DFT results

compound & space group & functional & result \\
\hline
Li$_{4}$Re$_{2}$O$_{9}$ & No. 165 & r2SCAN & unit cell volume 309.0 Å³; number of formula units Z 2 \\
Ba$_{2}$CoSn & No. 160 & HSE06 & unit cell volume (hexagonal axes, 12 atoms) 528.1 Å³; volume per atom 44.01 Å³ \\
ZnInAsTe & No. 160 & PET-OMAD-S (machine-learned potential) & unit cell volume (hexagonal axes) 338.4 Å³; number of atoms in the cell 12 \\
HfZrSn2S8 & C2/m & PBEsol & unit cell volume (24 atoms) 550.5 Å³; volume per atom 22.94 Å³ \\